Calculated properties

Q: What does r2SCAN+rVV10 give for cubic CdPbRb$_2$Cl$_6$ (No. 225)?
A: The shortest Cd–Cl distance is 2.59 angstrom, the shortest Pb–Cl distance is 2.80 angstrom and the shortest Rb–Cl distance is 3.81 angstrom.